Q: What does r²SCAN+rVV10 give for C14H17NO3S (P21)?
A: The S quadrupolar coupling constant C_Q (absolute value) is 2.63 MHz and the max. NQR freq. (S) is 1.37 MHz.

Q: What does r²SCAN+rVV10 give for Cs₂RbAg₃P₂ (R3̄m, rhombohedral)?
A: The Rb quadrupolar coupling constant C_Q (absolute value) is 10.2 MHz, the max. NQR freq. (Rb) is 5.09 MHz, the EFG tensor eigenvalue V_zz for Ag is -22.8 ×10²¹ V/m², the η_Q(Ag) is 0.15, the EFG tensor eigenvalue V_zz for P is 0.57 ×10²¹ V/m² and the η_Q(P) is 0.00.

Q: What does r²SCAN give for ScTi₆Ge₄ (R3̄m, rhombohedral)?
A: The Ti quadrupolar coupling constant C_Q (absolute value) is 22.6 MHz and the max. NQR freq. (Ti) is 4.77 MHz.

Q: What does r²SCAN+rVV10 give for Ta2PtSe4S2 (C2/m)?
A: The S quadrupolar coupling constant C_Q (absolute value) is 3.06 MHz and the max. NQR freq. (S) is 1.67 MHz.

Q: What does r²SCAN+U+rVV10 give for CuAl₂Br₈ (C2/m, monoclinic)?
A: The Al quadrupolar coupling constant C_Q (absolute value) is 6.81 MHz and the max. NQR freq. (Al) is 1.91 MHz.

Q: What does r²SCAN+U give for Li₃BiMnO₆ (C2, monoclinic)?
A: The Mn quadrupolar coupling constant C_Q (absolute value) is 11.6 MHz and the max. NQR freq. (Mn) is 3.46 MHz.

Q: What does r²SCAN+rVV10 give for Cs₂NbTe₃ (Cmcm, orthorhombic)?
A: The Nb quadrupolar coupling constant C_Q (absolute value) is 85.7 MHz and the max. NQR freq. (Nb) is 14.3 MHz.

Task: estimate the r²SCAN result for Hg₂Zn₂O₂(SeO₄)₂·H₂O (Pbcm, orthorhombic).
Answer: H quadrupolar coupling constant C_Q (absolute value) 0.205 MHz, max. NQR freq. (H) 0.159 MHz, EFG tensor eigenvalue V_zz for Se -2.61 ×10²¹ V/m² and η_Q(Se) 0.67

Q: What does r²SCAN give for Mg2ZrCo (P4mm)?
A: The Co quadrupolar coupling constant C_Q (absolute value) is 13.1 MHz and the max. NQR freq. (Co) is 2.55 MHz.

Q: What does r²SCAN give for Ca₃CuIn₃Sn₂ (P6̄2m, hexagonal)?
A: The Cu quadrupolar coupling constant C_Q (absolute value) is 2.79 MHz, the max. NQR freq. (Cu) is 1.39 MHz, the EFG tensor eigenvalue V_zz for In is -7.27 ×10²¹ V/m², the η_Q(In) is 0.12, the In quadrupolar coupling constant C_Q (absolute value) is 136 MHz and the max. NQR freq. (In) is 22.6 MHz.

Task: estimate the r²SCAN+rVV10 result for Na₃Eu₃GaSb₄ (P6₃mc, hexagonal).
Answer: Eu quadrupolar coupling constant C_Q (absolute value) 94.1 MHz, max. NQR freq. (Eu) 25.9 MHz, EFG tensor eigenvalue V_zz for Ga 3.55 ×10²¹ V/m², η_Q(Ga) 0.00, Ga quadrupolar coupling constant C_Q (absolute value) 14.7 MHz and max. NQR freq. (Ga) 7.35 MHz

Task: estimate the r²SCAN+U+rVV10 result for Cs₂MgVCl₆ (P3̄m1, trigonal).
Answer: Mg quadrupolar coupling constant C_Q (absolute value) 1.28 MHz, max. NQR freq. (Mg) 0.384 MHz, EFG tensor eigenvalue V_zz for V -0.164 ×10²¹ V/m², η_Q(V) 0.02, V quadrupolar coupling constant C_Q (absolute value) 0.206 MHz and max. NQR freq. (V) 0.044 MHz

Q: What does r²SCAN give for MoCrGaC (P6₃mc, hexagonal)?
A: The Cr quadrupolar coupling constant C_Q (absolute value) is 6.08 MHz, the max. NQR freq. (Cr) is 3.04 MHz, the EFG tensor eigenvalue V_zz for Ga is -14.2 ×10²¹ V/m², the η_Q(Ga) is 0.00, the Ga quadrupolar coupling constant C_Q (absolute value) is 58.7 MHz and the max. NQR freq. (Ga) is 29.3 MHz.

Task: estimate the r²SCAN result for Mg₃NiAg₂In₃ (P6̄2m, hexagonal).
Answer: Ni quadrupolar coupling constant C_Q (absolute value) 6.18 MHz, max. NQR freq. (Ni) 3.09 MHz, EFG tensor eigenvalue V_zz for Ag 6.06 ×10²¹ V/m², η_Q(Ag) 0.00, EFG tensor eigenvalue V_zz for In -5.45 ×10²¹ V/m² and η_Q(In) 0.58

Task: estimate the r²SCAN result for K₂Cu₂HfSe₄ (C2/m, monoclinic).
Answer: Cu quadrupolar coupling constant C_Q (absolute value) 7.45 MHz, max. NQR freq. (Cu) 4.08 MHz, EFG tensor eigenvalue V_zz for Hf -9.51 ×10²¹ V/m², η_Q(Hf) 0.39, Hf quadrupolar coupling constant C_Q (absolute value) 775 MHz and max. NQR freq. (Hf) 163 MHz

Q: What does r²SCAN give for Nb₂RuZn₃ (P6₃/mmc, hexagonal)?
A: The Ru quadrupolar coupling constant C_Q (absolute value) is 31.4 MHz, the max. NQR freq. (Ru) is 9.42 MHz, the EFG tensor eigenvalue V_zz for Zn is -3.29 ×10²¹ V/m², the η_Q(Zn) is 0.55, the Zn quadrupolar coupling constant C_Q (absolute value) is 9.71 MHz and the max. NQR freq. (Zn) is 2.77 MHz.